crystal; space group; theory; volume of the unit cell (24 atoms) [Å³]
Be4MnZn; F-43m; DFT-PBEsol; 220.9